First-principles data

r²SCAN predicts that CaAu₂Bi (Fm-3m) has an absorption cross section per particle volume (C_abs/V) for a small sphere immersed in water, 400 to 700 nm of 22 μm²/μm³ and an absorption cross section per particle volume (C_abs/V) for a small sphere immersed in water, 700 to 1350 nm of 4.4 μm²/μm³. r²SCAN predicts that Zr₂Zn₃ (P4/mbm) has an absorption cross section per particle volume (C_abs/V) for a small sphere immersed in water, 400 to 700 nm of 17 μm²/μm³ and an absorption cross section per particle volume (C_abs/V) for a small sphere immersed in water, 700 to 1350 nm of 4.2 μm²/μm³.